Cmcm ScGe(010) on P3m1 CuScS2(11-20)
functional: r2SCAN+rVV10
remark: this method failed a lab check: work of separation
work of interfacial separation: 1.28 J/m^2

ScGe (111) [Cmcm]/FeSn2 (101) [I4/mcm] interface
functional: r2SCAN+rVV10
work of interfacial separation: 1.62 J/m^2
minimum distance across the interface d_min: 2.50 angstrom
work function difference (ScGe minus FeSn2): -0.0923 eV

Ni (111) [Fm-3m]/InGaN2 (010) [Pmc21] [wurtzite (10-10)] interface
functional: r2SCAN+rVV10
remark: this method failed a lab check: work of separation
work of interfacial separation: 2.58 J/m^2

Pm-3m LaPd3(100) on P63/mmc AuSn(10-11)
functional: r2SCAN+rVV10
work of interfacial separation: 2.90 J/m^2
minimum distance across the interface d_min: 2.61 angstrom
work function difference (LaPd3 minus AuSn): 0.185 eV

RuAl (100) [Pm-3m]/BaMoO3 (100) [Pm-3m] interface
functional: r2SCAN+rVV10
work of interfacial separation: 3.45 J/m^2
minimum distance across the interface d_min: 2.08 angstrom
work function difference (RuAl minus BaMoO3): 1.04 eV

I4/mmm La2O2Te(102) on Cmc21 Cs2S3(010), fit 2
functional: r2SCAN+rVV10
work of interfacial separation: 0.423 J/m^2
minimum distance across the interface d_min: 2.99 angstrom
interface dipole: 1.47 eV

InSe (0001) [R3m]/SrCaSn (100) [Pnma] interface
functional: r2SCAN+rVV10
work of interfacial separation: 0.525 J/m^2
minimum distance across the interface d_min: 3.09 angstrom
interface dipole: 1.89 eV

MoSi2 (001) [I4/mmm]/Y3Ge5 (011) [Fdd2] interface
functional: r2SCAN+rVV10
work of interfacial separation: 2.05 J/m^2
minimum distance across the interface d_min: 2.39 angstrom
work function difference (MoSi2 minus Y3Ge5): 0.409 eV

Mg (0001) [P63/mmc]/BaSiO3 (001) [P212121] interface
functional: r2SCAN+rVV10
remark: this method failed a lab check: work of separation
work of interfacial separation: 0.670 J/m^2

Fm-3m MgO(100) on P42/ncm AuI(001), fit 2
functional: r2SCAN+rVV10
work of interfacial separation: 0.281 J/m^2
minimum distance across the interface d_min: 3.11 angstrom
interface dipole: -0.149 eV

P63/mmc C(0001) on I4/mmm KAgO(110)
functional: r2SCAN+rVV10
remark: this method failed a lab check: work of separation
work of interfacial separation: 0.332 J/m^2

ZrN (100) [Fm-3m]/BaSe (100) [Fm-3m] interface
functional: r2SCAN+rVV10
remark: this method failed a lab check: work of separation
work of interfacial separation: 0.650 J/m^2